Simulation summary

| formula | symmetry | system | theory | remark | result | measured |
|---|---|---|---|---|---|---|
| polar orthorhombic hafnium(IV) oxide | Pca2<sub>1</sub> | substitutional rhodium on the hafnium site | HSE06 | - | zero phonon line (hole capture at charge -2) 3.59 eV; relaxation energy (hole capture at charge -2) 1.40 eV; mean phonon energy (hole capture at charge -2) 53 meV; lower bound on the Huang Rhys factor (hole capture at charge -2) 26.5; classical barrier to nonradiative capture (hole capture at charge -2) 0.87 eV; emission peak if radiative (hole capture at charge -2) 2.20 eV | - |
| Be<sub>2</sub>GeSiAs<sub>4</sub>(001) slab | I-4 | terminated by half a plane of As, with BeSi beneath, from the bulk band edges | HSE06 | - | surface electron affinity 4.5 eV | - |
| UCl3·6H2O | P2/c | - | r2SCAN+rVV10 | - | electron mass (at 12° from the normal to the bc plane) 0.55 m_e; electron mass (along b) 0.66 m_e; electron mass (at 12° from c) 0.69 m_e | - |
| RhPdZnAl | P4mm | - | r2SCAN | - | lattice constant a 3.021 Å; lattice constant c 5.957 Å; density 9.213 g/cm³; mean distance to the nearest neighbour 2.582 Å; shortest distance from Zn to its first shell of neighbours 2.611 Å; longest distance from Zn to its first shell of neighbours 3.073 Å | - |
| MoNiCuAl | F-43m | - | MS2 | - | density of states within about 0.2 eV of the Fermi level 0.831 states/eV per atom; mean Fermi velocity 2.468 10⁵ m/s; spin polarisation near the Fermi level 37.48 %; largest spin moment on one atom 0.765 μB | - |
| Pt<sub>3</sub>Au | P-6m2 | - | PBEsol | - | resistivity times mean free path, ρλ (in the basal plane) 4.751 10⁻¹⁶ Ω m²; resistivity times mean free path, ρλ (along c) 11.99 10⁻¹⁶ Ω m² | - |
| AuScSnTe<sub>3</sub> | P2<sub>1</sub>/m | - | r2SCAN+rVV10 | - | elastic constant (C11) 67.3 GPa; elastic constant (C12) 16.9 GPa; elastic constant (C13) 19.3 GPa; elastic constant (C22) 69.5 GPa; elastic constant (C23) 20.1 GPa; elastic constant (C33) 59.0 GPa | - |
| Li<sub>2</sub>PbPuCl<sub>8</sub> | P-1 | - | r2SCAN+rVV10 | - | effective density of valence states at 300 K 7.1e+19 per cm³; distance to the next valence band of its spin 0.31 eV; distance to the valence top of the other spin 0.23 eV | - |
| CaGeP<sub>2</sub> | I-42d | - | r2SCAN | - | volume 23 Å³/atom | - |
| Ba<sub>2</sub>Cu<sub>2</sub>CmNbO<sub>8</sub> | P4/mmm | - | r2SCAN | - | electron density of states mass 1.9 m_e; effective density of conduction states at 300 K 6.6e+19 per cm³; distance to the next conduction band of its spin 0.00 eV; hole mass 4.0 m_e; hole density of states mass 4.5 m_e; effective density of valence states at 300 K 2.4e+20 per cm³ | - |
| low clinoenstatite magnesium metasilicate | - | - | r2SCAN | - | density 3.21 g/cm³; energy above competing phases -7 meV/atom; cohesive energy 6.05 eV/atom | density 3.21 g/cm³ (clinoenstatite) |
| cadmium(II) telluride | - | complex formed by substitutional sodium on the cadmium site and substitutional sodium on the cadmium site | HSE06 | a lower state of Na_Cd–Na_Cd(0) may be missing | net spin moment (charge 0) 0 μB | - |
| HfOCl<sub>2</sub> | R3m | pressure: 0.5 GPa | HSE06+D3 | - | lattice constant a 3.527 Å; lattice constant c 20.36 Å; density 6.027 g/cm³; mean distance to the nearest neighbour 2.395 Å; mean distance from the Cl site to its 6 nearest neighbours 2.755 Å | - |
| Sc<sub>6</sub>Zn<sub>23</sub>Ge | Fm-3m | - | r2SCAN | - | volume 16 Å³/atom | - |
| ThAg<sub>2</sub>P<sub>2</sub> | P-3m1 | - | r2SCAN | - | distance to the next valence band 0.00 eV | - |
| Ag3In2Ge | P6/mmm | - | HISS | without LO-TO splitting | highest zone-center phonon frequency 197 cm-1 | - |
| VCo<sub>2</sub>Zn | P4/mmm | - | PET-OMat-S (machine-learned potential) | - | lowest optical phonon at the zone centre (negative if imaginary) 168.3 cm⁻¹ | - |
| BaPbSSe | R3m | - | HSE06 | - | computed band gap 2.4 eV | - |
| Y<sub>5</sub>AlTe<sub>4</sub> | I4/m | - | HSE06 | - | computed band gap with spin-orbit coupling 0.00 eV | - |
| K<sub>2</sub>Al(CO<sub>3</sub>)(PO<sub>4</sub>) | P2<sub>1</sub>/m | - | r2SCAN | - | distance to the next valence band 0.00 eV | - |
| CaLaY | P4/nmm | - | r2SCAN | - | largest spin moment within a sphere 0.59 μB | - |
| ordered CdSe<sub>0.5</sub>S<sub>0.5</sub> | P3m1 | mobile holes (h⁺) | r2SCAN + spin-orbit coupling | - | Seebeck coefficient at 900 K (doping 1e+18 per cm³) 669 μV/K; Seebeck coefficient at 900 K (doping 1e+19 per cm³) 477 μV/K; Seebeck coefficient at 900 K (doping 1e+20 per cm³) 288 μV/K; Seebeck coefficient at 900 K (doping 1e+21 per cm³) 134 μV/K | - |
| DyGa<sub>3</sub> | Pm-3m | - | r2SCAN | - | unscreened plasma energy of free electrons 7.18 eV; lowest plasmon 14.35 eV; plasmonic quality −ε1/ε2 at 633 nm 0.36; sunlight absorbed by an opaque piece 29 %; daylight through a 10 nm film 12 %; mean interband ε2 from 800 to 2500 nm 30 | - |
| Ag2HgGeSeS3 | Pmn21 | - | r2SCAN | - | density 5.76 g/cm³; energy above competing phases 7 meV/atom; cohesive energy 2.95 eV/atom | - |
| h-boron nitride | P6<sub>3</sub>/mmc | complex formed by substitutional carbon on the boron site and a boron vacancy defect | HSE06 | v_B can rearrange into a lower defect | binding energy (positive if they attract) (Fermi level at the valence band's top) 0.06 eV; binding energy (positive if they attract) (Fermi level at mid-gap) 1.83 eV; binding energy (positive if they attract) (between neutral defects) 3.69 eV | - |
| CaLaAlO4 | I4mm | - | r2SCAN | signs depend on the cell's orientation | piezoelectric stress coefficient (e15) -0.32 C/m²; piezoelectric stress coefficient (e31) 0.40 C/m²; piezoelectric stress coefficient (e33) -2.41 C/m² | - |
| ScNiAs | F-43m | - | r2SCANh | - | computed least direct gap 1.73 eV; computed band gap with spin-orbit coupling 0.88 eV; density 6.14 g/cm³; energy above competing phases -50 meV/atom | - |
| Co<sub>24</sub>Pt<sub>5</sub> | I-43m | j: 1.25, double counting: fixed, kelvin: 600 | r2SCAN+DMFT at 600 K with J = 1.25 eV and a fixed double counting, paramagnetic | - | paramagnet's gap by DMFT 0.0 eV; paramagnet's largest lasting local moment along one axis by DMFT 1.18 μB; largest instantaneous local moment along one axis by DMFT 1.78 μB | - |
| LaYAl2 | P4/mmm | - | PBEsol | without LO-TO splitting | highest zone-center phonon frequency 222 cm-1 | - |
| NbWMo<sub>3</sub> | C2/m | - | r2SCAN | - | unscreened plasma energy of free electrons 7.07 eV; least unscreened plasma energy over polarisations 6.68 eV; lowest plasmon 10.91 eV; plasmonic quality −ε1/ε2 at 633 nm 0.07; sunlight absorbed by an opaque piece 34 %; daylight through a 10 nm film 15 % | - |
| Zr<sub>2</sub>NiAl | P-1 | - | r2SCAN | - | reflectance (450 nm) 50 %; reflectance (550 nm) 53 %; reflectance (633 nm) 58 %; reflectance (650 nm) 58 % | - |
| calcium selenate | Cmce | mobile holes (h⁺) | HSE06 + spin-orbit coupling | - | Seebeck coefficient at 600 K (doping 1e+18 per cm³) 793 μV/K; Seebeck coefficient at 600 K (doping 1e+19 per cm³) 594 μV/K; Seebeck coefficient at 600 K (doping 1e+20 per cm³) 397 μV/K; Seebeck coefficient at 600 K (doping 1e+21 per cm³) 205 μV/K | - |